DFT results

Calculations on Rb₃Bi₂PuS₆ (space group #12) with r2SCAN+rVV10 yield an E above hull of 0.0 meV per atom, a cohesion energy of 3.76 eV per atom, a mass density of 5.41 g/cm^3 and a ΔEf with SOC of -1.212 eV per atom.
With HSE06, we obtain for interstitial H in Ti(SeO3)2 (space group P21/c) a (1+/0) level relative to the valence band maximum of 3.40 eV, a donor ionization energy (1+/0) of 0.62 eV, an acceptor ionization energy (0/1-) of 3.75 eV and a (0/1-) level's depth below the conduction band minimum of 0.28 eV.